DFT results

| crystal | symmetry | functional | result |
|---|---|---|---|
| rhombohedral Sc<sub>4</sub>Pt<sub>2</sub>AgAu | R-3m | r2SCAN | reflectance dip wavelength 460 nm; reflectivity at the bottom of the spectral dip 22 % |
| yellow-phase CsSnI3 | Pnma | r2SCAN+rVV10 | average second-order on-site IFC of Cs atoms 24 N/m; average second-order on-site IFC of Sn atoms 51 N/m; average second-order on-site IFC of I atoms 34 N/m |